{"compound": "LaPd4Cu", "space_group": "Cmmm", "method": "hybrid DFT (HSE06)", "volume of the conventional unit cell [Å³]": 215.3, "number of atoms in the cell": 12}
{"compound": "GeAs2Te4", "space_group": "R-3m", "method": "r²SCAN+rVV10", "unit cell volume (hexagonal axes) [Å³]": 577.3, "number of atoms in the cell": 21, "volume per atom [Å³]": 27.49}
{"compound": "InB3O6", "space_group": "P63mc", "method": "DFT (r2SCAN)", "unit-cell volume [Å³]": 246.6, "number of formula units Z": 2}
{"compound": "KMo2S4", "space_group": "C2/m", "method": "DFT (r2SCAN)", "volume of the conventional unit cell (14 atoms) [Å³]": 296.8, "volume per atom [Å³]": 21.20}
{"compound": "Y9C3O2NF6", "space_group": "Cm", "method": "DFT (r2SCAN)", "unit-cell volume [Å³]": 619.1, "number of formula units Z": 2}
{"compound": "Ca2Rh4PtB4", "space_group": "Fmmm", "method": "DFT (r2SCAN)", "unit cell volume [Å³]": 604.6, "number of atoms in the cell": 44, "volume per atom [Å³]": 13.74}
{"compound": "CsZnAs", "space_group": "C2/m", "method": "DFT (PBEsol)", "conventional cell volume [Å³]": 379.9, "number of formula units Z": 4, "volume per atom [Å³]": 31.66}
{"compound": "LaBeAl", "space_group": "P-6m2", "method": "DFT (PBE)", "cell volume V (Z = 1) [Å³]": 67.86, "volume per atom [Å³]": 22.62}
{"compound": "YFe2Al2C", "space_group": "P4/mmm", "method": "DFT (r2SCAN)", "unit-cell volume [Å³]": 85.02, "number of atoms in the cell": 6}
{"compound": "La2AlInO6", "space_group": "R-3", "method": "DFT (PBEsol)", "cell volume V (hexagonal axes) [Å³]": 369.8, "number of formula units Z": 3, "volume per atom [Å³]": 12.33}
{"compound": "Ca2RuRhO6", "space_group": "C2/m", "method": "SevenNet-0 (machine-learned potential)", "conventional cell volume (20 atoms) [Å³]": 230.0}
{"compound": "BaPbSO6", "space_group": "F-43m", "method": "DFT (PBE)", "volume of the conventional unit cell (Z = 4) [Å³]": 572.6, "volume per atom [Å³]": 15.91}